DFT (PBEsol) predicts that Nb2VC3 (space group P4/mmm) has a lowest zone-centre optic mode frequency (negative when imaginary) of 110.0 cm^-1.

PET-OMat-S (machine-learned potential) gives La2NiSb (space group Pnma) a lowest zone-centre optic mode frequency (negative when imaginary) of 46.91 cm^-1.

HSE06 hybrid DFT gives PbSnSe2 (space group R3m) a lowest zone-centre optic mode frequency (negative when imaginary) of 41.16 cm^-1.

HSE06 hybrid DFT gives MgPb2SnSe4 (space group C2/m) (at 2 gigapascals) a lowest zone-centre optic mode frequency (negative when imaginary) of 49.83 cm^-1.

DFT (PBEsol) predicts that ordered CdSe0.25Te0.75 (space group Amm2) has a lowest zone-centre optic mode frequency (negative when imaginary) of 27.25 cm^-1, a Tr(κ_L)/3 at 300 K of 4.412 W m⁻¹ K⁻¹ and an average lattice thermal conductivity of the isotopically pure crystal at 300 K of 4.469 W m⁻¹ K⁻¹.

r2SCAN meta-GGA predicts that RbCsAu4P2 (space group I-4m2) has a lowest zone-centre optic mode frequency (negative when imaginary) of 22.84 cm^-1, a mean clamped-ion dielectric constant of 7.936 and a directionally averaged long-wavelength refractive index of 2.817.

rVV10 predicts that ordered Hf0.75Zr0.25Se2 (space group P-3m1) (at 2 gigapascals) has a lowest zone-centre optic mode frequency (negative when imaginary) of 19.41 cm^-1.

DFT (PBEsol) gives BaMg8As6 (space group R-3) a lowest zone-centre optic mode frequency (negative when imaginary) of 73.21 cm^-1.